Crystal & Symmetry & System & Theory & Remark & Surface energy [J/m2] \\
\hline
In5As3Se3 & Pmm2 & (132) surface & r²SCAN+rVV10 & - & 0.63 \\
(10-3) Ca2Lu2TaN5 surface & C2 & - & DFT (r2SCAN) & - & 0.97 \\
(010) Ca7Pd2Au2 surface & Imm2 & 15.2 Å thick layer & MACE-MPA-0 (machine-learned potential) & - & 0.59 \\
Cs2VF4 & I4/mmm & (100) surface, 10.6 Å film & hybrid DFT (HSE06) & not the ground state & 0.35 \\